Calculated properties

formula & space group & theory & result \\
\hline
trigonal sulphur & P3_221, No. 154 & r2SCAN+rVV10 & average on-site IFC (S) 150 N/m \\
orthorhombic Cu3 O6 V1 & Cmc2_1, No. 36 & DFT-r2SCAN & average on-site IFC (Cu) 267 N/m; average on-site IFC (V) 732 N/m; average on-site IFC (O) 238 N/m \\
parawollastonite (CaSiO3) & P21/c & DFT-r2SCAN & average on-site IFC (Ca) 142 N/m; average on-site IFC (Si) 752 N/m; average on-site IFC (O) 315 N/m \\